First-principles data

According to SevenNet-0+D3(BJ) (machine-learned potential), BaTaNO2 (space group P4mm, no. 99) has a unit-cell volume (Z = 1) of 70.55 Å³.